{"formula": "titanium oxide Ti₃O₄", "sg": "Cmc2₁", "xc": "harmonic phonons (r²SCAN+U, with PBEsol+U's Born charges)", "ratio of upper to lower edge of the lowest phonon band gap (r2SCAN+U, 1 if no gap)": 1, "r2SCAN+U ZPE [meV per atom]": 65.2, "S_vib (298 K, r2SCAN+U) [J/(mol K)]": 119.7, "vibrational heat capacity Cv at 298 K from r2SCAN+U harmonic phonons [J/(mol K)]": 136.5, "harmonic volumetric heat capacity at 298 K (r2SCAN+U) [MJ/(m³·K)]": 3.13}
{"formula": "Mg11NiO12", "sg": "P4/mmm", "xc": "harmonic phonons (r²SCAN+U, with PBEsol+U's Born charges)", "ratio of upper to lower edge of the lowest phonon band gap (r2SCAN+U, 1 if no gap)": 1, "r2SCAN+U ZPE [meV per atom]": 73.5, "S_vib (298 K, r2SCAN+U) [J/(mol K)]": 331, "vibrational heat capacity Cv at 298 K from r2SCAN+U harmonic phonons [J/(mol K)]": 442}
{"formula": "chromium oxide Cr₈O₂₁", "sg": "P1", "expt.": "Cr8O21 (P-1): standard entropy = 512.96 J/(mol K) (298 K)", "xc": "harmonic phonons (r²SCAN+U, with PBEsol+U's Born charges)", "ratio of upper to lower edge of the lowest phonon band gap (r2SCAN+U, 1 if no gap)": 1.06, "r2SCAN+U ZPE [meV per atom]": 80.6, "S_vib (298 K, r2SCAN+U) [J/(mol K)]": 589, "vibrational heat capacity Cv at 298 K from r2SCAN+U harmonic phonons [J/(mol K)]": 505, "harmonic volumetric heat capacity at 298 K (r2SCAN+U) [MJ/(m³·K)]": 2.06}
{"formula": "vanadium tungsten oxide V₂W₂O₁₁", "sg": "P1̄", "xc": "r²SCAN+U, harmonic", "ratio of upper to lower edge of the lowest phonon band gap (r2SCAN+U, 1 if no gap)": 1.01, "r2SCAN+U ZPE [meV per atom]": 75.6, "S_vib (298 K, r2SCAN+U) [J/(mol K)]": 282}
{"formula": "magnesium tungsten oxide Mg₃WO₆", "sg": "Pc", "xc": "r²SCAN+U, harmonic", "ratio of upper to lower edge of the lowest phonon band gap (r2SCAN+U, 1 if no gap)": 1.01, "r2SCAN+U ZPE [meV per atom]": 72.2, "S_vib (298 K, r2SCAN+U) [J/(mol K)]": 167, "harmonic volumetric heat capacity at 298 K (r2SCAN+U) [MJ/(m³·K)]": 3.00}
{"formula": "CuVO3", "sg": "Pnma", "xc": "r²SCAN+U, harmonic", "ratio of upper to lower edge of the lowest phonon band gap (r2SCAN+U, 1 if no gap)": 1.26, "r2SCAN+U ZPE [meV per atom]": 65.8, "S_vib (298 K, r2SCAN+U) [J/(mol K)]": 124.5}
{"formula": "gadolinium copper oxide GdCuO₂", "sg": "R3̄m", "xc": "harmonic phonons (r²SCAN+U, with PBEsol's Born charges)", "ratio of upper to lower edge of the lowest phonon band gap (r2SCAN+U, 1 if no gap)": 1.05, "r2SCAN+U ZPE [meV per atom]": 52.5, "S_vib (298 K, r2SCAN+U) [J/(mol K)]": 106.0, "vibrational heat capacity Cv at 298 K from r2SCAN+U harmonic phonons [J/(mol K)]": 82.8}
{"formula": "BC₉N₂", "sg": "Cm", "xc": "r²SCAN+U+rVV10, harmonic", "ratio of upper to lower edge of the lowest phonon band gap (r2SCAN+U, 1 if no gap)": 1, "r2SCAN+U ZPE [meV per atom]": 167.8, "S_vib (298 K, r2SCAN+U) [J/(mol K)]": 73}